Formula; Symmetry; Functional; Result
hexagonal Sc2NSe; P63/mmc, No. 194; r²SCAN; "unit-cell volume (8 atoms) 123.0 Å³; volume per atom 15.37 Å³"
tetragonal Pb2TiNbO6; P4/mmm, No. 123; MACE-MPA-0 (machine-learned potential); "volume of the conventional unit cell 132.9 Å³; number of atoms in the cell 10; volume per atom 13.29 Å³"
monoclinic CaAgZnSi2; C2, No. 5; r2SCAN+SOC; "unit cell volume 552.3 Å³; number of atoms in the cell 30"
monoclinic LaSmNBr3; C2/m, No. 12; r2SCAN+rVV10; "unit-cell volume 665.0 Å³; number of formula units Z 4"
monoclinic CuAgGa2Se4; C2, No. 5; GGA-PBEsol; "volume of the conventional unit cell (16 atoms) 366.3 Å³; volume per atom 22.89 Å³"
Sb4Te3Se3; R3m; r2SCAN+rVV10; "cell volume V (hexagonal axes) 900.9 Å³; number of formula units Z 3; volume per atom 30.03 Å³"
rhombohedral MgSiN2; R3m, No. 160; PET-OMat-S (machine-learned potential); "unit-cell volume (hexagonal axes, Z = 3) 132.9 Å³; volume per atom 11.08 Å³"
MoCoSi4; P4/mmm; SevenNet-l3i5 (machine-learned potential); volume of the conventional unit cell (6 atoms) 86.16 Å³
orthorhombic BaSrIn2Se5; Pbca, No. 61; r²SCAN; "unit cell volume 2202 Å³; number of formula units Z 8; volume per atom 30.58 Å³"
CsNi2S2; I4/mmm; r²SCAN; "unit-cell volume 207.1 Å³; number of atoms in the cell 10"
trigonal InAl2P3; P3m1, No. 156; DFT-LDA; unit cell volume (Z = 1) 104.5 Å³
PbSiGe10; P1; vdW-DF; "unit cell volume 298.0 Å³; number of atoms in the cell 12"
rhombohedral BaFe2TiO6; R3m, No. 160; r2SCAN+U; "conventional cell volume (hexagonal axes) 2885 Å³; number of formula units Z 24"
tetragonal AgIr2Cu; P4/mmm, No. 123; GGA-PBEsol; unit-cell volume (4 atoms) 56.40 Å³
monoclinic Mg2Cu4Au3; C2/m, No. 12; r²SCAN; "unit-cell volume 265.3 Å³; number of atoms in the cell 18"
monoclinic SnGeO2; C2, No. 5; vdW-DF3-opt2; "cell volume V 291.7 Å³; number of formula units Z 4; volume per atom 18.23 Å³"